First-principles data

We ran DFT (r2SCAN) on BBaBrO₃Pb in P3 (remark: doubtful: the cell and its end members may not have kept one structure) and found that its ΔE_mix vs. P321 Pb₂BO₃Br and P321 Ba₂BO₃Br is -44.66 meV atom⁻¹.